Computed values

C16H8Cl2N6NiO4 (P-1) by r²SCAN+rVV10 → elastic shear modulus 14.9 GPa, E-modulus 38.6 GPa, Poisson ratio 0.30, density 2.13 g/cm^3, bulk modulus of elasticity 21.9 GPa, Ranganathan–Ostoja-Starzewski anisotropy index 9.1
Bi6MgO8(SO4)2 (C2), Mg on Bi's site, site 4c at 0.02 0 0.69, in the growth that favours it most by r²SCAN with HSE06 band edges (remark: further charges may be stable) → midgap formation energy 0.85 eV
P2Te2O9 (Cc), S on O's site, site 4a at 0.48 0.11 0.39 by r²SCAN with HSE06 band edges (remark: further charges may be stable) → (0/2+) CTL above the VBM 1.59 eV, (0/2+) CTL below the CBM 3.48 eV
YAu3Zn3 (R-3) by r2SCAN meta-GGA → absorption cross section per unit volume of a small sphere in water from 400 to 700 nm 14 μm²/μm³, absorption cross section per unit volume of a small sphere in water from 700 to 1350 nm 4.1 μm²/μm³
CsAg3S2 (C2/m) by r²SCAN with spin–orbit coupling (remark: The undoped crystal's own electrons and holes change the coefficient by 10 μV/K or more up to 10¹⁸ per cm³ at 600 K and up to 10¹⁹ at 900 K, and the second set's often at heavier doping and lower temperature too. Those values, of which some even have their sign reversed, hang on the gap, and on giving electrons and holes the same relaxation time. r2SCAN usually makes a gap too narrow. HSE06 gives these bands a gap of 1.31 eV) → conductivity-to-relaxation-time ratio (undoped, most conductive direction, 600 K) 0.0070 ×10¹⁸ per Ω m s, conductivity-to-relaxation-time ratio (undoped, most conductive direction, 900 K) 0.12 ×10¹⁸ per Ω m s, undoped conductivity-to-relaxation-time ratio in the second most conductive principal direction at 600 K 0.0042 ×10¹⁸ per Ω m s, undoped conductivity-to-relaxation-time ratio in the second most conductive principal direction at 900 K 0.077 ×10¹⁸ per Ω m s, smallest principal value of intrinsic σ/τ at 600 K 0.0038 ×10¹⁸ per Ω m s, smallest principal value of intrinsic σ/τ at 900 K 0.069 ×10¹⁸ per Ω m s
Cs4PbSn3Cl12 (Im-3m) by r²SCAN shifted to the HSE06 gap with spin–orbit coupling → absorption coefficient at 589 nm from direct transitions 6.3 per μm, ideal solar cell efficiency for a 0.5 μm thick absorber with direct absorption only 23.6 %
Fm-3m TaC(100) on Pm-3m ScRh3(100) by r²SCAN+rVV10 → W_sep 3.53 J m⁻², shortest interatomic distance across the interface 2.20 Å, contact potential difference Φ(film) − Φ(substrate) -1.42 eV
Zr4VCr3Ge4 (C2/m) by r²SCAN+rVV10 (remark: doubtful: the cells may be in different spin or electronic states, so their differences needn't come from the stated change) → DOS within ~0.4 eV of EF 0.569 states/eV per atom
NaCuGaF6 (P-31c) by r2SCAN meta-GGA → effective valence band density of states (300 K) 2.1e+21 cm^-3, energy separation to the next valence band of the same spin 0.00 eV, energy spacing ΔE between the α- and β-spin valence-band tops 0.71 eV
RbCaCuF6 (Imma) by r2SCAN meta-GGA → hole mass parallel to the c-axis 3.8 m_e, hole effective mass along a 6.0 m_e
La2Ga3C (Imm2) by DFT (PBEsol) → heat of formation -0.29 eV atom⁻¹
MgCd3Zn2Te5Se (Cm) by r2SCAN meta-GGA → mean atomic volume 31.6 Å^3/atom